DFT results

Within r2SCAN shifted to the HSE06 gap, CuMoO3F2 (space group P21/m, monoclinic) is found to have a refractive index at long wavelengths of 1.99, an electronic permittivity of 3.95, a refractive index at 589 nm of 2.04, a birefringence at long wavelengths of 0.109, a birefringence at 589 nm of 0.123 and a Abbe number of 27. Within r²SCAN, Rb3Y(AsO4)2 (space group P-3m1, trigonal) is found to have an electron density of states mass of 0.45 m_e, an effective density of conduction states at 300 K of 7.7e+18 per cm³, a distance to the next conduction band of 1.26 eV, a hole mass of 7.9 m_e, a hole density of states mass of 9.1 m_e and an effective density of valence states at 300 K of 6.9e+20 per cm³. Within r²SCAN, a (010)-oriented surface of ZnB2O4 (zinc metaborate) (space group C2/c, monoclinic) (Zn-terminated, with 2 O beneath) is found to have an empty surface states below conduction bottom of 0.44 eV and a tensile surface stress averaged over directions of -0.9 N/m. Within r2SCAN+U, CaNiScO4 (space group Pnma, orthorhombic) is found to have a formation energy of -2.64 eV per atom. CrB-type strontium monogermanide (space group Cmcm, orthorhombic) was studied in r²SCAN, where its density of states within about 0.2 eV of the Fermi level equals 0.307 states/eV per atom and its mean Fermi velocity equals 4.434 10⁵ m/s. SrRhHgGa2 (space group P4/mmm, tetragonal) was studied in DFT-LDA, where its formation energy equals -0.43 eV per atom. Within r²SCAN, V6PtAl5 (space group Immm) (remark: The state that began with all its spins parallel has lost its moments, and lies 135 meV per spin above this order in r2SCAN, which is far less than parallel spins do in the model. So its spins don't follow the model, and none of these values can be relied on) is found to have a Neel temperature of 1570 K, a mean field temperature of 2110 K, a Curie Weiss temperature of -1660 K, a magnon bandwidth of 708 meV, a fastest magnon speed of 190 km/s and a slowest magnon speed of 150 km/s. Within r2SCAN+rVV10, cubic NaF(100) grown on tetragonal PdSe(001) is found to have a work of separation of 0.359 J/m², a shortest distance across of 2.23 Å and an interface dipole of -1.10 eV. Cu5Au2Ga2 (space group P-1) was studied in r²SCAN, where its colour CIELAB (L*) equals 86, its colour CIELAB (a*) equals 0.00, its colour CIELAB (b*) equals 6 and its colour CIELAB (C*) equals 6. Within r²SCAN, BaAuIn2Ge (space group I4mm, tetragonal) is found to have a bulk modulus of 56 GPa. Within r2SCAN+rVV10, cubic HfW2(110) grown on cubic ScPtSb(110) is found to have a shortest distance across of 2.63 Å and an interface dipole of -0.0318 eV. Y3Pd2Sn3 (space group Cmcm, orthorhombic) was studied in r²SCAN, where its colour CIELAB (L*) equals 73, its colour CIELAB (a*) equals -1, its colour CIELAB (b*) equals 2 and its colour CIELAB (C*) equals 3.